DFT results

When a pair made of Cl at the O position and N at the O position (Cl<sub>O</sub>–N<sub>O</sub>) in monoclinic zirconia in P2<sub>1</sub>/c is calculated with DFT-HSE06 (remark: Cl_O–N_O(+5) may not be converged), the total magnetic moment in charge state +5 is 1 Bohr magnetons.
When a pair made of B at the Si position and the Si vacancy (B<sub>Si</sub>–V<sub>Si</sub>) in 3C-silicon carbide in F-43m is calculated with DFT-HSE06 (remark: B_Si–v_Si can rearrange into a lower defect; another spin is within 0.1 eV), the total magnetic moment in charge state -1 is 2 Bohr magnetons and the total magnetic moment in charge state -2 is 3 Bohr magnetons.